CuGaSn3O8 (space group Cm), neutral O vacancy (site 2 of 6), 26-atom cell | DFT (PBEsol) | density of states within about 0.4 eV of the Fermi energy 0.097 states/eV per atom
LiAlSe2 (space group Pna21) | r2SCAN meta-GGA | Al quadrupolar coupling constant C<sub>Q</sub> (absolute value) 0.650 MHz | frequency of the uppermost Al NQR line 0.194 MHz